{"compound": "hexagonal GeO2", "system": "Al-Al pair (Al_Ge–Al_Ge)", "method": "HSE", "binding energy of the complex (E_F = E_v + E_g/2, positive if bound) [eV]": -0.70, "binding energy of the complex (n-type limit, E_F = E_c, positive if bound) [eV]": -1.05}
{"compound": "β-Ga2O3", "space_group": "C2/m", "system": "N on O's site next to Zn on Ga's site", "method": "PBE0", "remark": "the host may rearrange around N_O–Zn_Ga(+4)", "binding energy of the complex (N_O⁴⁺ + Zn_Ga⁰ ⇌ (N_O-Zn_Ga)⁴⁺, positive if bound) [eV]": 1.44}